| Formula | Method | HSE06 SHC [ħ/e S/cm] | Unconventional spin Hall conductivity (HSE06, spin polarisation along the spin flow) [ħ/e S/cm] |
|---|---|---|---|
| α-dibismuth triselenide | HSE06, intrinsic part, bands filled at 300 K | -1 | 17 |